Simulation summary

[r²SCAN+rVV10] perovskite CoNaF3: unit-cell volume = 228.4 Å³, number of atoms in the cell = 20